r²SCAN gives Mg4Pt2GaGe (P-6m2) a total magnetic moment per atom of 0.00 Bohr magnetons per atom.

r2SCAN+rVV10 predicts that triclinic C18H30O2 (P-1) has an elastic stiffness constant C24 of 2.7 GPa, an elastic stiffness constant C25 of -0.7 GPa, an elastic stiffness constant C26 of -0.1 GPa, an elastic stiffness constant C34 of 0.0 GPa, an elastic stiffness constant C35 of 1.1 GPa and an elastic stiffness constant C36 of -0.7 GPa.

r2SCAN+rVV10 gives monoclinic Tl3PmAc2S6 (C2/m) (remark: 4f levels left out) a calculated Eg of 2.22 eV.

r2SCAN+rVV10 with HSE06 band edges predicts that fluorine incorporated on the sulfur sublattice in triclinic K2Au2SnS4 (P-1) (Wyckoff position 2i (0.21, 0.5, 0.26), at the chemical potential limit that most favours the defect) has a formation energy in the +1 charge state with the Fermi level at the valence band maximum of 0.23 eV, a formation energy in the 0 charge state with the Fermi level at the valence band maximum of 1.96 eV and a formation energy in the -1 charge state with the Fermi level at the valence band maximum of 3.23 eV.

r2SCAN+U predicts that tetragonal BiFeO4 (I41md) has a Pugh ratio (K/G) of 2.24, a longitudinal sound velocity of 6.00 km/s, a transverse elastic wave velocity vt of 3.17 km/s, an average elastic wave velocity vm of 3.55 km/s, a Debye temperature TD of 460 K and a glass limit of κ_lat of 1.3 W/mK.

HSE predicts that monoclinic GePN3 (P21) has a total magnetic moment per atom of 0.00 Bohr magnetons per atom.

r²SCAN gives tetragonal Ta2NbMn (P4/mmm) an interband ε2 at 3 eV of 22 and an interband ε2 at 5 eV of 14.

r²SCAN gives Ni3Ti-type HfPt3 a √⟨u²⟩ per Cartesian component for Hf at 298 K of 0.059 Å and a √⟨u²⟩ per Cartesian component for Pt at 298 K of 0.060 Å.

HSE predicts that monoclinic Ag2HgRhF8 (P2/m) has a calculated Eg of 0.28 eV.

r²SCAN gives hexagonal Co3Ni (P-6m2) (remark: metallic, and in good metals electrons carry most of the heat) a Pugh ratio (K/G) of 2.06, a longitudinal sound velocity of 6.36 km/s, a transverse elastic wave velocity vt of 3.45 km/s, an average elastic wave velocity vm of 3.85 km/s, a Debye temperature TD of 521 K and a glass limit of κ_lat of 1.5 W/mK.

r²SCAN gives Au4In2Sn (R-3m) an optical absorption per unit volume of a small spherical particle in water between 400 and 700 nm of 9.7 μm²/μm³ and an optical absorption per unit volume of a small spherical particle in water between 700 and 1350 nm of 1.8 μm²/μm³.

r²SCAN gives rhombohedral Mn3Ti3S8 (R-3m) an elastic stiffness constant C11 of 126 GPa, an elastic stiffness constant C12 of 54.0 GPa, an elastic stiffness constant C13 of 53.9 GPa, an elastic stiffness constant C33 of 133 GPa, an elastic stiffness constant C44 of 22.1 GPa and an elastic stiffness constant C14 of 7.2 GPa.